Compound  Symmetry  Case  experiment  Method  Remark  Result
indium gallium neptunium chloride InGaNpCl6  P4_2nm  -  -  r2SCAN+U  -  computed bandgap energy 1.20 eV
intermetallic Mn2CoIn  P4mm  -  -  PBEsol  doubtful  computed bandgap energy 0.00 eV
intermetallic NiRh2Ir  P4mm  -  -  r2SCAN  -  nearest-neighbour bond length d(Ni–Ir) 2.57 Å; nearest-neighbour bond length d(Ni–Rh) 2.57 Å; nearest-neighbour bond length d(Rh–Ir) 2.68 Å
barium manganese rhodium arsenide BaMnRhAs2  I-4m2  -  -  r2SCAN  -  Mn NQCC (absolute value) 14.5 MHz; maximum manganese nuclear quadrupole resonance (NQR) frequency 4.31 MHz; Rh-site Vzz 3.40 ×10²¹ V/m²; asymmetry parameter of the electric field gradient at Rh 0.38; As-site Vzz -9.88 ×10²¹ V/m²; asymmetry parameter of the electric field gradient at As 0.56
intermetallic PdHg4  Im-3m  -  -  r2SCAN  -  ωp 4.15 eV; rms electron group velocity at EF 8.61 ×10⁵ m/s; ρ0 × λ 25.2 ×10⁻¹⁶ Ω m²
smithsonite (ZnCO3)  R-3c  -2% biaxial strain in the (11-20) plane  -  PBEsol  -  strain energy Es 5.205 meV per atom; average of the two in-plane principal stresses (tension taken as positive) -4.623 GPa
barium dysprosium silver sulfide Ba2DyAg5S6  C2/m  -  -  r2SCAN  -  heat of formation -1.24 eV/atom
V4W2C3As3  C2/c  -  -  r2SCAN  -  computed bandgap energy 0.00 eV
C11H16Cl2N2OPdS  P-1  -  -  r2SCAN+rVV10  -  mean net atomic charge of N from Bader analysis -1.14 e; mean net atomic charge of H from Bader analysis 0.07 e; mean net atomic charge of Pd from Bader analysis 0.60 e; mean net atomic charge of C from Bader analysis 0.24 e; mean net atomic charge of O from Bader analysis -1.12 e; mean net atomic charge of S from Bader analysis 0.14 e
copper indium aluminum telluride Cu2InAlTe4  I-4  -  -  r2SCAN with spin–orbit coupling  The undoped crystal's own electrons and holes change the coefficient by 10 μV/K or more up to 10¹⁸ per cm³ at 900 K, and the second set's often at heavier doping and lower temperature too. Those values hang on the gap, and on giving electrons and holes the same relaxation time. r2SCAN usually makes a gap too narrow. HSE06 gives these bands a gap of 1.34 eV  undoped conductivity σ divided by scattering time τ at 600 K 0.0014 ×10¹⁸ per Ω m s; undoped conductivity σ divided by scattering time τ at 900 K 0.042 ×10¹⁸ per Ω m s
SnO2 (100)/PbO (100) junction, lattice match 2  -  -  -  r2SCAN+rVV10  -  ideal work of separation 0.384 J m⁻²; minimum interfacial distance 2.95 Å; interfacial dipole energy 1.32 eV
tin platinum sulfide Sn4PtS10  P-3m1  neutral point defect Pt_Sn (site 2 of 2), 45 atoms per supercell  -  HLE16  -  computed largest energy gap near the Fermi level 1.206 eV; computed energy separation between the highest filled and lowest empty states 1.206 eV
C7H9Br4NTi  Aea2  -  -  r2SCAN+rVV10  -  electron effective mass 28.00 m_0
intermetallic MoNi5Pt6  Cmmm  -  -  r2SCAN  -  Mo-site Vzz 2.47 ×10²¹ V/m²; Mo NQCC (absolute value) 1.32 MHz; maximum molybdenum nuclear quadrupole resonance (NQR) frequency 0.385 MHz
intermetallic Mg3Zn2Ga3  Cmcm  -  -  r2SCAN  -  unscreened Drude plasma energy 5.84 eV; lowest unscreened intraband plasma energy over electric-field directions 4.89 eV; lowest-energy plasmon 13.06 eV; plasmonic figure of merit −ε′/ε″ at 633 nm 0.45; solar energy absorption of an opaque layer 26 %; visible light transmission (VLT) through a 10 nm film 12 %
aluminum tantalum oxide AlTa2O6  P4_2/mnm  -  -  r2SCAN  -  bulk modulus B 259 GPa
lithium manganese platinum oxide Li2MnPtO6  C2  -  -  r2SCAN  -  Mn 3d electron count per atom (filled states) 4.8; occupied Mn 3d band center relative to the Fermi level -3.63 eV; Pt 5d electron count per atom (filled states) 7.2; occupied Pt 5d band center relative to the Fermi level -5.10 eV; O 2p electron count per atom (filled states) 4.9; occupied O 2p band center relative to the Fermi level -3.24 eV
magnesium cadmium zinc oxide MgCd2ZnO4  Pmm2  -  -  LDA  doubtful: it includes the strain energy of another functional's geometry  heat of formation -1.48 eV/atom
YBiCl6  R3  -  -  r2SCAN  -  heat of formation -1.89 eV/atom
AgCl2F4Pd  P-1  -  -  r2SCAN  -  bulk modulus B 36 GPa
CeHS  P6_3/mmc  constrained to the CeSeH lattice  -  PBEsol+SOC  -  magnetic moment per atom 0.32 Bohr magnetons per atom
intermetallic Ba3Zn4  Cmcm  -  -  r2SCAN  -  400–700 nm absorption cross section per volume of a sphere in water in the small-particle limit 28 μm²/μm³; 700–1350 nm absorption cross section per volume of a sphere in water in the small-particle limit 5.5 μm²/μm³
C18H10FeN6Pd  Pnnm  -  -  r2SCAN+rVV10  -  mean net atomic charge of Fe from Bader analysis 1.40 e; mean net atomic charge of Pd from Bader analysis 0.66 e; mean net atomic charge of C from Bader analysis 0.28 e; mean net atomic charge of N from Bader analysis -1.38 e
Y4GeP3  Pm-3m  -  -  r2SCAN  -  V/N 23.5 A^3/atom
strontium tungsten nitride SrWN3  P1  -  -  HSE06  -  computed bandgap energy 1.98 eV
SrMg2SbBi  P3m1  -  -  PBEsol+D3(BJ)  -  hole conductivity effective mass (directional harmonic mean) 0.168 m_0
AgO5SeTl  C2/c  -  -  r2SCAN  -  effective mass of electrons at an angle of 4° to the crystallographic c axis 0.31 m_0; b-axis electron effective mass 0.36 m_0; CB effective mass me* at 4° from the a* direction 0.46 m_0
Cu2SSeTeZr  C2/m  -  -  r2SCAN shifted to the HSE06 gap  -  RI (long-wavelength limit) 3.24; high-frequency dielectric constant 10.5; n(589 nm) 3.48; double refraction at long wavelengths 0.479; refractive-index anisotropy at 589 nm 0.516; direct absorption edge (α = 1 μm⁻¹) 1.00 eV
C4CdHgN4S4  I-4  -1.5% uniaxial deformation along [100]  unstrained C4CdHgN4S4 (I-4): refractive index = 1.9543 (single crystal, at 706.5 nm, in the basal plane, 293 K)  PBEsol  doubtful: the cell isn't fully relaxed  wavenumber of the lowest-lying optical phonon at the Brillouin zone centre (negative if imaginary) 30.34 cm-1; average high-frequency dielectric constant 3.429; orientationally averaged refractive index in the long-wavelength limit 1.852
calcium titanium oxide Ca3Ti2O7  I4/mmm  -  Ca3Ti2O7 (Cmc21): density = 3.75 g/cm³ (annealed at 1200 C)  r2SCAN  -  energy above the ground-state hull 47 meV per atom; E_coh 6.32 eV/atom; ρ_calc 3.79 g/cm^3
Cd2SeTe  R3m  (01-18) slab, terminated by Cd2SeTe over Cd2SeTe, from the bulk band edges  -  HSE06  -  conduction band minimum below the vacuum level 4.67 eV
B2Cl8KNa  R-3  -  -  r2SCAN+rVV10  -  computed minimum direct energy gap 6.71 eV